Computed values

SevenNet-0 (machine-learned potential) predicts that niobium nitride (NbN) in P-62m has a unit-cell volume (6 atoms) of 70.58 Å³ and a volume per atom of 11.76 Å³. MACE-MPA-0 (machine-learned potential) gives sulvanite-type copper tantalum selenide a volume of the conventional unit cell of 189.7 Å³ and a number of formula units Z of 1. LDA predicts that LiNCO in R3m has a volume of the unit cell (hexagonal axes) of 118.9 Å³ and a number of formula units Z of 3. GGA-PBE predicts that Ta4Rh3Co9 in P-6m2 has a cell volume of 204.5 Å³ and a number of formula units Z of 1. r²SCAN predicts that rock salt lanthanum nitride has a volume of the conventional unit cell of 149.4 Å³ and a number of atoms in the cell of 8. r²SCAN predicts that CuNiAuIn2 in Cm has a volume of the conventional unit cell of 173.9 Å³, a number of atoms in the cell of 10 and a volume per atom of 17.39 Å³. GGA-PBE predicts that tungsten (W) has a volume of the conventional unit cell (2 atoms) of 32.24 Å³. r²SCAN gives BeGa2O4 in R-3 a unit-cell volume (hexagonal axes) of 1400 Å³, a number of formula units Z of 18 and a volume per atom of 11.11 Å³. PET-OMAD-S (machine-learned potential) predicts that Pb3ZnSTeSe2 in Amm2 has a unit cell volume of 456.7 Å³ and a number of formula units Z of 2. r²SCAN+D4 predicts that BiCu2SbS4 in Pmn21 has a volume of the conventional unit cell of 336.6 Å³, a number of formula units Z of 2 and a volume per atom of 21.04 Å³. r²SCAN gives MoTiSe4 in Cmmm a unit cell volume of 265.2 Å³ and a number of formula units Z of 2. r²SCAN predicts that VPt2Ag in P4/mmm has a cell volume of 61.08 Å³ and a number of formula units Z of 1.